{"compound": "melt-quenched amorphous 61.5Ga2O3-16.5In2O3-16.5ZnO-5.5Al2O3 (mol%)", "method": "r2SCAN+rVV10", "remark": "a learned potential made the glass; this method failed its lab check; its conductivities tend to be low", "Allen-Feldman thermal conductivity at 300 K [W/(m K)]": 0.832, "thermal diffusivity at 300 K [mm²/s]": 0.326}
{"compound": "melt-quenched amorphous As12Se88", "method": "r2SCAN+rVV10", "remark": "a learned potential made the glass; this method failed its lab check; its conductivities tend to be low", "Allen-Feldman thermal conductivity at 300 K [W/(m K)]": 0.137, "thermal diffusivity at 300 K [mm²/s]": 0.107}
{"compound": "melt-quenched amorphous 56.2In2O3·34.4SnO2·9.4ZnO", "method": "r2SCAN+rVV10", "remark": "a learned potential made the glass; this method failed its lab check; its conductivities tend to be low", "Allen-Feldman thermal conductivity at 300 K [W/(m K)]": 0.780, "thermal diffusivity at 300 K [mm²/s]": 0.315}
{"compound": "melt-quenched amorphous 67ZrO2-33TiO2 (mol%)", "method": "r2SCAN+rVV10", "remark": "a learned potential made the glass; this method failed its lab check; its conductivities tend to be low", "Allen-Feldman thermal conductivity at 300 K [W/(m K)]": 1.08, "thermal diffusivity at 300 K [mm²/s]": 0.420}
{"compound": "melt-quenched amorphous 80.2ZrO2-7Al2O3-12.8SiO2 (mol%)", "method": "r2SCAN+rVV10", "remark": "a learned potential made the glass; this method failed its lab check; its conductivities tend to be low", "Allen-Feldman thermal conductivity at 300 K [W/(m K)]": 0.992, "thermal diffusivity at 300 K [mm²/s]": 0.404}
{"compound": "amorphous C63B32H5 at 2.732 g/cm³", "method": "r2SCAN+rVV10", "remark": "a learned potential made the glass; the glass is under strong stress; this method failed its lab check; its conductivities tend to be low", "Allen-Feldman thermal conductivity at 300 K [W/(m K)]": 1.93, "thermal diffusivity at 300 K [mm²/s]": 0.830}
{"compound": "melt-quenched amorphous Zr33.33O66.67", "method": "r2SCAN+rVV10", "remark": "a learned potential made the glass; this method failed its lab check; its conductivities tend to be low", "Allen-Feldman thermal conductivity at 300 K [W/(m K)]": 1.07, "thermal diffusivity at 300 K [mm²/s]": 0.420}
{"compound": "amorphous Si91Sr9 oxynitride with 60% N", "method": "r2SCAN+rVV10", "remark": "a learned potential made the glass; this method failed its lab check; its conductivities tend to be low", "Allen-Feldman thermal conductivity at 300 K [W/(m K)]": 1.02, "thermal diffusivity at 300 K [mm²/s]": 0.534}
{"compound": "melt-quenched amorphous 58.7Al2O3-41.3SiO2 (mol%)", "method": "r2SCAN+rVV10", "remark": "a learned potential made the glass; this method failed its lab check; its conductivities tend to be low", "Allen-Feldman thermal conductivity at 300 K [W/(m K)]": 1.21, "thermal diffusivity at 300 K [mm²/s]": 0.543}
{"compound": "melt-quenched amorphous 15.6Nb2O5-84.4TeO2 (mol%)", "method": "r2SCAN+rVV10", "remark": "a learned potential made the glass; this method failed its lab check; its conductivities tend to be low", "Allen-Feldman thermal conductivity at 300 K [W/(m K)]": 0.578, "thermal diffusivity at 300 K [mm²/s]": 0.275}
{"compound": "melt-quenched amorphous 30.2Ta2O5-56.1HfO2-13.7Al2O3 (mol%)", "method": "r2SCAN+rVV10", "remark": "a learned potential made the glass; this method failed its lab check; its conductivities tend to be low", "Allen-Feldman thermal conductivity at 300 K [W/(m K)]": 0.741, "thermal diffusivity at 300 K [mm²/s]": 0.312}
{"compound": "melt-quenched amorphous Si0.57Sr0.35Al0.08O0.873N0.491", "method": "r2SCAN+rVV10", "remark": "a learned potential made the glass; this method failed its lab check; its conductivities tend to be low", "Allen-Feldman thermal conductivity at 300 K [W/(m K)]": 0.682, "thermal diffusivity at 300 K [mm²/s]": 0.352}